PET-OMAD-S (machine-learned potential) gives B$_3$Bi$_3$N$_8$ (P$\bar{6}$) a cell volume V of 160.9 Å³ and a number of atoms in the cell of 14. DFT-r2SCAN predicts that MnCoAs (Pnma) has a cell volume V of 159.2 Å³, a number of formula units Z of 4 and a volume per atom of 13.27 Å³. DFT-PBEsol predicts that Sr$_4$Mg$_2$Bi$_3$P (Cm) has a cell volume V (Z = 2) of 655.2 Å³. DFT-PBEsol predicts that AgBSe2 (C2/m) has a cell volume V (16 atoms) of 314.0 Å³.